DFT results

NbB4 (Immm, no. 71); DFT-HSE06; unit-cell volume: 89.92 Å³; number of atoms in the cell: 10